Computed values

| Formula | Symmetry | System | Method | Remark | Result |
|---|---|---|---|---|---|
| BS2 | P21/c | nitrogen atom occupying a sulfur lattice site, Wyckoff position 4e at (0.24, 0.03, 0.27) | r2SCAN+rVV10 with HSE06 band edges | - | N_unpaired (q = 0) 1; N_unpaired (q = -1) 0.00 |
| tetragonal ZrO2 | - | lanthanum atom occupying a zirconium lattice site | r2SCAN with HSE06 band edges | - | zero-phonon transition energy for electron capture by the q = 0 defect 4.77 eV; relaxation energy for electron capture in charge state 0 1.43 eV; mean phonon energy Eph for capture of an electron by the 0 charge state 56 meV; lower bound on the electron–phonon coupling strength (Huang–Rhys S) for electron capture at defect charge 0 25.4; classical barrier for nonradiative electron capture in the 0 charge state 1.96 eV; emission peak energy for radiative electron capture in charge state 0 3.35 eV |
| TbCoC2 | Amm2 | - | r2SCAN | metallic, and in good metals electrons carry most of the heat | Wiedemann–Franz estimate of κe at T = 300 K 13 W/(m·K); Pugh's ratio B/G 1.76; compressional wave velocity 6.18 km s⁻¹; transverse sound velocity 3.52 km s⁻¹; average speed of sound 3.91 km s⁻¹; θD 508 K; lower limit of lattice thermal conductivity 1.4 W/(m·K) |
| CF4 phase II | - | under 4 GPa pressure | LDA | without LO-TO splitting | highest Γ-point phonon frequency 1304 cm-1 |
| Cu5In | Cmmm | - | r2SCAN | - | spectral reflectance R(λ) at 450 nm 47 %; spectral reflectance R(λ) at 550 nm 60 %; spectral reflectance R(λ) at 633 nm 88 %; spectral reflectance R(λ) at 650 nm 91 % |
| In6GaAlP8 | R3m | neutral P vacancy (site 4 of 8), 48-atom cell | LDA | doubtful | total magnetic moment per cell 0.496 μB; maximum local spin moment 0.132 μB |
| Sc6GeS5 | C2/m | - | r2SCAN | - | V/N 18.3 A^3/atom |
| La2PtCu3Ga4 | P-4m2 | - | r2SCAN | - | DOS at EF 0.60 per eV per atom |
| Mg14ZnNiO16 | P4/mmm | temp. 300 K | r2SCAN+U | - | κL ∥ a (within one 100 nm grain) 11 W/(m·K); κL ∥ b (within one 100 nm grain) 11 W/(m·K); κL ∥ c (within one 100 nm grain) 13 W/(m·K) |
| Al2GeTe | I-42d | - | r2SCAN+rVV10 | - | modulus of rigidity 32.5 GPa; Young modulus 82.1 GPa; Poisson's ratio ν 0.26; mass density 3.98 g/cm3; bulk modulus 57.4 GPa; elastic anisotropy index Aᵁ 0.47 |
| Ti3Ge | I-4 | - | r2SCAN | metallic, and in good metals electrons carry most of the heat | Pugh's ratio B/G 1.98; compressional wave velocity 6.29 km s⁻¹; transverse sound velocity 3.46 km s⁻¹; average speed of sound 3.85 km s⁻¹; θD 448 K; lower limit of lattice thermal conductivity 1.1 W/(m·K) |
| NiCuAuZn | Pmmm | - | r2SCAN | - | L* (CIELAB colour) 83; colour parameter a* -2; CIE 1976 b* coordinate 0.00; chroma in the CIE L*a*b* colour space 2 |
| MnRh2Ga (110) | Fm-3m | film thickness 4.2 Å | r2SCAN | - | mean nearest-neighbor separation 2.563 Å; height difference between the highest and lowest nuclei in the film 2.433 Å; min. internuclear distance 2.551 Å |
| Mg3MnAu4 | P4/mmm | - | r2SCAN | - | DOS at EF 0.31 per eV per atom |
| MnZn2Al | P4/mmm | - | r2SCAN | - | enthalpy of formation -0.17 eV per atom |
| TiV3In2B2 | P3m1 | same cell size and shape as TiV3In2C2 | r2SCAN | - | mean nearest-neighbor separation 2.273 Å; mean B-site bond distance (CN = 6) 2.084 Å |
| AgBiOTe | P4/nmm | - | r2SCAN | - | enthalpy of formation -0.62 eV per atom |
| La2W3O12 | C2/c | neutral oxygen vacancy, 8f site at (0.12, 0.21, 0.43), O-rich conditions | r2SCAN | - | unrelaxed defect formation energy 5.32 eV; change in net magnetisation 0.0 μB |
| Sc3Ag4Sn4 | Immm | - | r2SCAN | - | Sc-3d N(EF) per eV per Sc atom 0.57; Ag-4d N(EF) per eV per Ag atom 0.041; Sn-5s N(EF) per eV per Sn atom 0.016; Sn-5p N(EF) per eV per Sn atom 0.18 |
| 10H-ZnS | - | phosphorus atom occupying a sulfur lattice site, on the 2b lattice site, (x, y, z) = (1/3, 2/3, 0.88) | r2SCAN with HSE06 band edges | - | N_unpaired (q = +1) 0.00; N_unpaired (q = 0) 1; N_unpaired (q = -1) 0.00 |
| CrSbSe4 | C2/m | - | r2SCAN+rVV10 | - | maximum phonon frequency 285 cm-1; mean vibrational frequency 155 cm-1; ΘD from the first moment of the phonon DOS 298 K; largest gap in the vibrational density of states (VDOS) 0 cm-1; zero-point vibrational energy 28.9 meV per atom; specific heat at constant volume at 298 K 0.290 kJ/(kg K) |
| Ga2SbP | P-4m2 | temp. 600 K | r2SCAN+rVV10 | - | median phonon mean free path for heat conduction 110 nm; median vg of heat-carrying phonons 2.5 km s⁻¹; thermal-conductivity-weighted median phonon lifetime 42 ps |
| Ca3SbO (211) | Pm-3m | - | r2SCAN+rVV10 | - | γ_surf 0.50 J m-2 |
| Mn3Fe9Rh (03-4) | P1 | - | r2SCAN | - | γ_surf 2.26 J m-2 |